VFeIrGa (F4̄3m) by r2SCAN → V 3d PDOS at EF (states/eV/V atom) 0.50, Fe 3d PDOS at EF (states/eV/Fe atom) 0.52, Ir 5d PDOS at EF (states/eV/Ir atom) 0.27, Ga 4s PDOS at EF (states/eV/Ga atom) 0.011, Ga 4p PDOS at EF (states/eV/Ga atom) 0.12
FeHf(SO₄)₃ (Cc) by r2SCAN+U shifted to the HSE06 gap → static refractive index n(0) 1.63, high-frequency relative permittivity 2.65, refractive index at 589 nm 1.65, long-wavelength Δn 0.002, refractive-index anisotropy at 589 nm 0.002, constringence 47
ScHf3Co4 (Pmmm) by r2SCAN + SOC → MCA energy 0.010 meV per magnetic atom, spin-only saturation magnetization μ₀M_s 0.29 T
HfSeS (P3m1) by r2SCAN+rVV10 → constant-volume specific heat capacity at 298 K 0.240 J/(g K)
KEuMo₂O₈ (P1̄) by r2SCAN → C45 -6.8 GPa, C46 2.0 GPa, C56 -2.4 GPa
Zn₃Fe₂Al₄O₁₂ (C2/m) by r2SCAN+U → electron effective mass 23.00 m_e
Y₈AsP₃Te₄ (R3̄m) by r2SCAN+rVV10 → Re εr at 633 nm wavelength 5.5, ε″(633 nm) 5.5
Ba2NdIrO6 (Fm-3m) by r2SCAN → per-atom electron population of the occupied Ba(5p) states 5.9, normalized first moment of the occupied Ba 5p projected density of states about EF -12.66 eV, per-atom electron population of the occupied Nd(5d) states 1.4, normalized first moment of the occupied Nd 5d projected density of states about EF -3.88 eV, per-atom electron population of the occupied Ir(5d) states 6.3, normalized first moment of the occupied Ir 5d projected density of states about EF -4.69 eV
Be₁₉CrO₂₀ (P3̄m1) by r2SCAN+U → ΔEf -2.98 eV atom⁻¹
ordered Hg₀.₇₅Cd₀.₂₅S (I4̄2m) by r2SCAN+rVV10 shifted to the HSE06 gap → ordinary-ray index of refraction at a wavelength of 589 nm 2.74, nc(589 nm) 2.73
Sn(100) on Ga2O3(0001) (corundum structure) by r2SCAN+rVV10 (remark: this method failed a lab check: a work of adhesion's change between two substrates) → W_sep 0.95 J m⁻², work of adhesion (lesser of the work of separation and twice the metal surface energy) 0.95 J m⁻², wetting angle 53 deg
CsOsF₈ (P4/nmm) by r2SCAN → average vibrational frequency of the cesium atoms 58 cm⁻¹, average vibrational frequency of the osmium atoms 210 cm⁻¹, average vibrational frequency of the fluorine atoms 354 cm⁻¹